Computed values

| Crystal | Symmetry | Method | Result |
|---|---|---|---|
| orthorhombic La2PdIrGa4 | No. 38 | HSE12+SOC | volume of the unit cell 329.1 Å³; number of atoms in the cell 16 |
| monoclinic Na3Cu2SiP3 | No. 12 | r2SCAN+rVV10 | conventional cell volume (36 atoms) 617.0 Å³ |
| rhombohedral CdInAlS4 | No. 160 | PBE+D3(BJ) | conventional cell volume (hexagonal axes, Z = 3) 477.7 Å³ |
| orthorhombic Ti2CdN | No. 63 | r2SCAN | unit cell volume (16 atoms) 225.5 Å³; volume per atom 14.10 Å³ |